Simulation summary

Compound; Space group; Case; Method; Remark; Result
trigonal BrClGeLa2; P3m1, trigonal; -; r2SCAN+rVV10; -; "E_hull 3 meV per atom; cohesive energy per atom 4.94 eV per atom; crystal density 4.93 g/cm^3"
rhombohedral As2CaCu4; R-3m, rhombohedral; -; r²SCAN; -; DOS at the Fermi level 0.19 per eV per atom
tetragonal Al8Mn4U; I4/mmm, tetragonal; -; r²SCAN; -; "450 nm reflectance 48 %; 550 nm reflectance 51 %; 633 nm reflectance 54 %; 650 nm reflectance 55 %"
Pd3TlH; Pm-3m; electrons; HSE06 + spin-orbit coupling; -; "Seebeck coefficient α for a doping density of 1e+18/cm³ at 300 K 8 μV/K; Seebeck coefficient α for a doping density of 1e+19/cm³ at 300 K 8 μV/K; Seebeck coefficient α for a doping density of 1e+20/cm³ at 300 K 8 μV/K; Seebeck coefficient α for a doping density of 1e+21/cm³ at 300 K 5 μV/K"
hexagonal BiLiNa2; P63/mmc, hexagonal; -; r2SCAN+rVV10; -; conduction-band effective mass 0.09 m_0
Li2USnSe4; P2/m; -; r²SCAN; -; "EFG tensor eigenvalue Vzz for Sn 1.05 ×10²¹ V/m²; asymmetry parameter of the electric field gradient at Sn 0.36"
tetragonal La4OZn2; I4/mmm, tetragonal; -; r2SCAN+rVV10; -; "crystal density 6.26 g/cm^3; energy relative to competing phases 42 meV per atom; cohesive energy per atom 4.34 eV per atom; DOS at EF 0.41 per eV per atom"
rhombohedral Be2LaO6Sb; R-3, rhombohedral; temperature: 300, grain: 20; Boltzmann equation in PET-MAD, on a structure that the potential relaxed and DFT didn't; -; "orientationally averaged κph at T = 300 K from the BTE with MLIP force constants 7.59 W/m·K; MLIP-BTE lattice thermal conductivity κL in the best-conducting direction at 300 K 8.07 W/m·K; smallest principal value of the MLIP-based BTE lattice thermal conductivity tensor at 300 K 6.63 W/m·K; anisotropy factor κ_lat(max)/κ_lat(min) at T = 300 K from the BTE with MLIP force constants 1.22; average isotopically pure lattice thermal conductivity at 300 K (BTE, machine-learning potential) 7.60 W/m·K; mean ratio of phonon linewidth to phonon frequency at 300 K from the Boltzmann equation with MLIP force constants 1.44 %"
Li3MnPdO6; C2; -; r²SCAN; -; cell volume per atom 9 Å3/atom
X1-neodymium oxyorthosilicate; -; -; r²SCAN; -; "electron–LO-phonon coupling constant αe 3.27; binding energy of the electron polaron 210 meV; αh 4.84; polaron binding energy Ep (holes) 320 meV; average LO phonon energy 61 meV"
orthorhombic PtSi (101)/monoclinic ZrSe3 (001); -; -; r2SCAN+rVV10; this method failed a lab check: work of separation; ideal work of separation (W_sep) 0.96 J m⁻²
HgGeTe; P3m1; -; HSE06 + spin-orbit coupling; -; "a-axis Seebeck coefficient αa (undoped, T = 300 K) -1 μV/K; a-axis Seebeck coefficient αa (undoped, T = 600 K) -2 μV/K; a-axis Seebeck coefficient αa (undoped, T = 900 K) -2 μV/K; intrinsic c-axis thermopower at 300 K -12 μV/K; intrinsic c-axis thermopower at 600 K -23 μV/K; intrinsic c-axis thermopower at 900 K -32 μV/K"